First-principles data

formula  space group  functional  plasma energy [eV]  root mean square (RMS) electron velocity on the Fermi surface [×10⁵ m/s]  ρ0 × λ [×10⁻¹⁶ Ω m²]  smallest principal plasma frequency [eV]  maximum plasma frequency [eV]  ρ × λ (best axis) [×10⁻¹⁶ Ω m²]
Y3Ni4Zn7  C2/m  DFT-r2SCAN  3.61  4.04  16.6  2.79  4.68  10.4
Ag2BiGeTe4  I-42m  r2SCAN+rVV10  2.50  5.23  42.4  0.77  3.02  29.3
Au3GaLa2  Pmm2  DFT-r2SCAN  3.64  4.61  18.9  3.08  3.95  16.6
RhSc3  Immm  DFT-r2SCAN  4.03  3.91  12.5  3.65  4.61  10.6
Mg3Pt12Sn  P4/mmm  DFT-r2SCAN  4.35  3.78  10.8  3.37  4.77  9.12
CaLaMg  P4/nmm  DFT-r2SCAN  3.06  3.93  22.2  3.04  3.08  22.1
HfMo8Zr3  R3m  DFT-r2SCAN  4.90  5.83  12.7  4.63  5.03  12.1
Fe2HoSi2  I4/mmm  DFT-r2SCAN  3.98  5.86  20.9  3.45  4.87  15.5
Ag2Zn3  I4/mmm  DFT-r2SCAN  8.69  14.5  9.70  8.69  8.70  9.43
CoPt  Pmma  DFT-r2SCAN  6.06  5.43  9.42  5.59  6.36  8.42
GaSn3Sr3  C2/m  DFT-r2SCAN  1.31  2.78  85.6  1.08  1.59  61.0
NbRu3Ta2  Pmma  DFT-r2SCAN  4.30  4.75  13.1  2.60  5.05  9.82